Calculations on antiperovskite Cr3GaN in Pm-3m with PBEsol yield a unit cell volume (5 atoms) of 53.90 Å³.
Calculations on HfMnCo2H in Immm with r²SCAN yield a volume of the conventional unit cell (10 atoms) of 117.2 Å³ and a volume per atom of 11.72 Å³.
Calculations on Ir5Cd2ZnB2 in P4/mbm, #127 with PBE yield a cell volume (Z = 2) of 275.0 Å³ and a volume per atom of 13.75 Å³.
Calculations on MgTiMoO6 in P3, #143 with r²SCAN yield a unit cell volume (9 atoms) of 99.18 Å³.
Calculations on CuInSe2 in I-42m, #121 with PBEsol yield a volume of the unit cell (16 atoms) of 406.1 Å³.
With r2SCAN+rVV10, we obtain for RbSbO2 in C2/c, #15 a volume of the conventional unit cell of 322.7 Å³ and a number of formula units Z of 4.
Calculations on U2MoWB8 in Amm2, #38 with PET-OMat-S (machine-learned potential) yield a cell volume of 250.6 Å³ and a number of formula units Z of 2.
With PET-OMAD-S (machine-learned potential), we obtain for Cu2GaAlO4 in P-3m1 a unit-cell volume of 83.30 Å³, a number of formula units Z of 1 and a volume per atom of 10.41 Å³.